Computed values

At the r2SCAN meta-GGA level, PaHg in P6̄m2 shows an absorptive part of the interband relative permittivity at 0.5 eV of 136, an absorptive part of the interband relative permittivity at 0.75 eV of 76, an absorptive part of the interband relative permittivity at 1 eV of 60, an absorptive part of the interband relative permittivity at 1.25 eV of 35, an absorptive part of the interband relative permittivity at 1.5 eV of 31 and an absorptive part of the interband relative permittivity at 2 eV of 21.

At the r2SCAN meta-GGA level, YCrS₃(121) surface in Pnma (top layer S (out of 3 S), then 2 S (out of 3 S) and S) shows a surface energy γ of 0.85 J/m2.

According to r2SCAN+D4, C14H12F4Br2N2 in P21/c (remark: doubtful: it includes the strain energy of another functional's geometry) has a heat of formation of -0.31 eV per atom.

According to r2SCAN meta-GGA, Ba₂ZnTeO₆ in Fm3̄m has an energy separation ΔE to the next valence band of 0.00 eV.

At the GW (G₀W₀@r2SCAN) level, indium orthoniobate in Pnc2 shows a calculated bandgap energy of 5.20 eV.

According to r2SCAN meta-GGA, Fr3Li2F5 in Fmm2 has a principal component of the electric field gradient at the lithium site of 0.22 ×10²¹ V/m², an EFG asymmetry parameter η at the Li site of 0.20, an abs(CQ) for Li of 0.211 MHz and a maximum lithium nuclear quadrupole resonance (NQR) frequency of 0.106 MHz.

At the r2SCAN + SOC level, electrons in ThOSe in P4/nmm shows a Seebeck coefficient (1e+18 cm⁻³ doping, 600 K) of -506 μV/K, a Seebeck coefficient (1e+19 cm⁻³ doping, 600 K) of -310 μV/K and a Seebeck coefficient (1e+20 cm⁻³ doping, 600 K) of -133 μV/K.

At the r2SCAN+rVV10 level, Ti₂Au₅As₂ in P1̄ shows a mean atomic volume of 17.5 Å³/atom.

At the r2SCAN meta-GGA level, Ca₃Pd₃Sn in Cmcm shows a single-crystal elastic constant C11 of 92.5 GPa, a single-crystal elastic constant C12 of 51.5 GPa, a single-crystal elastic constant C13 of 59.1 GPa, a single-crystal elastic constant C22 of 82.2 GPa, a single-crystal elastic constant C23 of 41.4 GPa and a single-crystal elastic constant C33 of 75.0 GPa.

According to r2SCAN shifted to the HSE06 gap, Li₃Dy₂TmSe₆ in C2/m (remark: 4f levels left out) has a calculated absorption threshold measured from the band-gap energy of 1.17 eV, a threshold energy for direct absorption of 10 per micrometer of 3.61 eV, a linear absorption coefficient (direct transitions, 589 nm) of 0.00 per μm and a photovoltaic efficiency limit of a 0.5 μm film from direct optical transitions of 0.7 %.

At the DFT-LDA level, a two-dimensional structure of WMoS₄ in Cm (2L) (remark: doubtful) shows a VBM depth below vacuum of 5.64 eV.

At the r2SCAN meta-GGA level, PbGaF₅ in I4/m shows an energy above hull (E_hull) of 11 meV atom⁻¹, a cohesive energy (E_coh) of 4.21 eV per atom, a mass density of 6.37 g/cm³ and a SOC-corrected formation energy of -2.714 eV per atom.

According to r2SCAN+rVV10, Rb₃NaMg₂Br₈ in P3̄m1 has an energy above hull (E_hull) of 55 meV atom⁻¹, a cohesive energy (E_coh) of 3.17 eV per atom and a mass density of 3.31 g/cm³.

At the r2SCAN+D3 level, ZnAlNOF₆ in P3 shows a mean atomic volume of 13.0 Å³/atom.

According to r2SCAN meta-GGA, Y4Pt4O13 in Imm2 has a modulus of rigidity (G) of 90 GPa and a Young's modulus of 233 GPa.

At the r2SCAN+rVV10 level, GaGeSe₃ in P3̄1m shows a vibrational free energy F_vib at T = 50 K of 28 meV atom⁻¹, a vibrational free energy F_vib at T = 100 K of 23 meV atom⁻¹, a vibrational free energy F_vib at T = 200 K of 1 meV atom⁻¹, a vibrational free energy F_vib at T = 298 K of -32 meV atom⁻¹, a vibrational free energy F_vib at T = 600 K of -176 meV atom⁻¹ and a vibrational free energy F_vib at T = 1000 K of -427 meV atom⁻¹.